half-Heusler ScPtSb / AM05 / cell volume V 251.0 Å³ / number of atoms in the cell 12